Task: estimate the r2SCAN+rVV10 result for tetragonal Cs₅AgBr₄ in No. 139.
Answer: electric field gradient (EFG) Vzz at silver nuclei 0.11 ×10²¹ V/m² and Ag quadrupolar asymmetry parameter ηQ 0.00

Task: estimate the r2SCAN result for Ba10N5ClF4 in R-3m.
Answer: number of electrons in occupied 2p states per F atom 5.7 and band center ε_2p − E_VBM of occupied F states -5.64 eV

Task: estimate the r2SCAN+rVV10 result for FeNbS5 in P21/m.
Answer: number of electrons in occupied 3d states per Fe atom 6.2, centre of gravity of the occupied Fe 3d states with respect to the Fermi energy -4.14 eV, number of electrons in occupied 4d states per Nb atom 3.9, number of electrons in occupied 3p states per S atom 4.4 and centre of gravity of the occupied S 3p states with respect to the Fermi energy -3.67 eV

Q: What does r2SCAN+rVV10, against HSE06's band edges give for the point defect Hᵢ in tetragonal LiCuZn₄In₂Te₈ in No. 111?
A: The donor transition level below the conduction band minimum is 0.87 eV, the acceptor ionization energy is 0.94 eV, the energy separation between the deepest defect level and the nearest band edge is 0.87 eV and the formation energy of H_i⁺ at the VBM is 1.10 eV.

Q: What does r2SCAN+rVV10 give for PtSnO4 in C2/m?
A: The Bader volume averaged over Pt sites is 12.9 Å³, the Bader volume averaged over Sn sites is 10.6 Å³ and the Bader volume averaged over O sites is 12.1 Å³.

Task: estimate the PBEsol result for Mn₂AlB₂ MAB phase (+3% biaxial strain parallel to (001), zero out-of-plane strain).
Answer: frequency of the lowest Γ-point optical mode (negative values denote imaginary frequencies) 199.5 cm-1

Task: estimate the r2SCAN result for orthorhombic Hf₂Rh₃Pt₃ in No. 47.
Answer: average Bader charge of Hf 1.89 e, average Bader charge of Rh -0.44 e and average Bader charge of Pt -0.82 e

Q: What does r2SCAN give for CuSb in Cmcm?
A: The L* is 83, the CIELAB red-green coordinate a* is -2, the CIELAB yellow-blue coordinate b* is 9 and the C* is 9.

Q: What does PBEsol give for Mg3ZnSe4 in P-43m?
A: The harmonic average of the effective mass of holes over crystal directions is 0.415 m_e, the Voigt–Reuss–Hill shear modulus is 17.08 GPa, the Hill-averaged Young's modulus is 46.15 GPa, the c11 is 64.88 GPa, the c12 is 44.91 GPa and the c44 is 24.47 GPa.

Q: What does r2SCAN+U+rVV10 give for V2IBr5 in P1?
A: The number of electrons in occupied 3d states per V atom is 3.5, the band center ε_3d − E_VBM of occupied V states is -1.79 eV, the number of electrons in occupied 5p states per I atom is 5.2, the band center ε_5p − E_VBM of occupied I states is -1.40 eV, the number of electrons in occupied 4p states per Br atom is 5.4 and the band center ε_4p − E_VBM of occupied Br states is -2.27 eV.

Q: What does r2SCAN give for monoclinic Y₄GaSe₂S in No. 10?
A: The reflectivity for light of wavelength 450 nm is 30 %, the reflectivity for light of wavelength 550 nm is 33 %, the reflectivity for light of wavelength 633 nm is 39 % and the reflectivity for light of wavelength 650 nm is 39 %.

Q: What does r2SCAN give for orthorhombic Sr₂SnS₃F₂ in No. 62?
A: The elastic constant C44 is 31.7 GPa, the elastic constant C55 is 25.8 GPa and the elastic constant C66 is 34.4 GPa.

Task: estimate the r2SCAN+rVV10 result for P-43m Cu3TaSe4(110) on P-3m1 Rb2PtC2(10-10).
Answer: shortest interatomic distance across the interface 2.08 Å

Task: estimate the HSE06 result for Al4TiO8 in C2/m (temperature: 300).
Answer: lattice part of the thermal conductivity parallel to c at 300 K (Boltzmann transport theory, HSE06 hybrid DFT) 14.29 W/m-K

Q: What does r2SCAN give for Zr6InBi2 in P-62m?
A: The incompressibility is 105 GPa.

Task: estimate the PBEsol result for FePt2Ag in P4/mmm.
Answer: V/N 14.6 Å³/atom

Q: What does r2SCAN give for tetragonal Ta₄Mo in No. 87 (remark: metallic, and in good metals electrons carry most of the heat)?
A: The Wiedemann–Franz electronic thermal conductivity at 300 K is 37 W/m-K, the B/G is 2.96, the longitudinal speed of sound is 4.46 km/s, the shear wave velocity is 2.15 km/s, the average elastic wave velocity vm is 2.42 km/s, the Debye temperature (ΘD) is 277 K and the glass limit of κ_lat is 0.72 W/m-K.

Task: estimate the r2SCAN+rVV10 result for triclinic C₁₆H₁₄Cu₂I₂S₂ in No. 2.
Answer: V/N 12.5 Å³/atom

Q: What does r2SCAN give for rhombohedral Ba₄Ta₂WO₁₂ in No. 160 (T = 600 K)?
A: The median mean free path of heat carriers is 7.1 nm, the median group velocity vg of the heat carriers is 2.5 km/s and the median phonon lifetime (heat-carrying modes) is 2.9 ps.

Q: What does r2SCAN + spin-orbit coupling give for conduction electrons in tetragonal KNaO in No. 129?
A: The thermopower S with 1e+18 carriers/cm³ at 300 K is -370 uV/K, the thermopower S with 1e+19 carriers/cm³ at 300 K is -183 uV/K and the thermopower S with 1e+20 carriers/cm³ at 300 K is -54 uV/K.

Q: What does r2SCAN+rVV10 give for monoclinic LiAgAl₂Te₄ in No. 7?
A: The shear modulus is 15 GPa and the Young's modulus is 41 GPa.

Task: estimate the HSE06 result for ZnTa2O6 in P42/mnm.
Answer: a-axis length 4.744 Å and length of lattice vector c 9.190 Å

Task: estimate the r2SCAN result for monoclinic LaYRh in No. 14.
Answer: elastic constant C44 14.0 GPa, elastic constant C55 20.3 GPa, elastic constant C66 14.5 GPa, elastic constant C15 0.7 GPa, elastic constant C25 0.0 GPa and elastic constant C35 0.0 GPa

Task: estimate the r2SCAN result for ZrAu2Zn3 in P6/mmm.
Answer: bandwidth of hyperbolic dispersion 0.00 eV and average interband dielectric loss factor ε″ over the 800–2500 nm band 37

Q: What does r2SCAN give for rhombohedral Bi₂ZnPdO₆ in No. 146?
A: The shear modulus is 37.2 GPa, the Young's modulus is 101 GPa, the Poisson's ratio (μ) is 0.35, the ρ is 9.00 g cm⁻³, the hydrostatic bulk modulus is 110 GPa and the universal anisotropy index (5G_V/GR + KV/KR − 6) is 1.3.

Task: estimate the HSE06 result for tetragonal SrCa₂LiN in No. 123 (fixed SrCa₂AgN cell).
Answer: computed E_gap 0.00 eV

Q: What does r2SCAN give for the (100) tetragonal Co₂PdNi surface in No. 119 (5.4 Å thick film)?
A: The work function is 4.61 eV.

Q: What does MVS give for Fe4PtNi in Cmmm?
A: The electronic density of states near the Fermi level (within about 0.2 eV) is 0.850 states/eV per atom, the spin polarization ratio near the Fermi energy is -68.53 % and the largest local spin magnetic moment μ_spin is 2.946 μ_B.

Task: estimate the MS-B86bl result for the point defect Ag_{Mg} in hexagonal MgAlB₄ in No. 191 (1 in every 4 substituted).
Answer: ΔE_sub 1.75 eV

Q: What does SevenNet-0 (machine-learned potential) give for rhombohedral MnFe₃Ni₃ in No. 160?
A: The Voigt–Reuss–Hill shear modulus is 45.66 GPa, the Hill-averaged Young's modulus is 129.5 GPa, the c11 is 375.9 GPa, the c12 is 201.6 GPa, the c13 is 181.3 GPa and the c33 is 498.3 GPa.

Q: What does PBEsol+DMFT give for ZnNiP in P4/nmm?
A: The maximum long-time d-shell magnetic moment in the paramagnetic phase is 0.043 μ_B, the maximum short-time (τ = 0) d-shell moment is 0.957 μ_B and the quasiparticle mass enhancement is 1.175.

Q: What does r2SCAN with HSE06 band edges give for vanadium at the tungsten position in rhombohedral Ba₂SrWO₆ in No. 148?
A: The (2+/+) charge transition level above the VBM is 0.75 eV, the (2+/+) charge transition level below the CBM is 3.69 eV, the (+/−) charge transition level above the VBM is 1.59 eV, the (+/−) charge transition level below the CBM is 2.85 eV, the (−/2−) charge transition level above the VBM is 3.76 eV and the (−/2−) charge transition level below the CBM is 0.68 eV.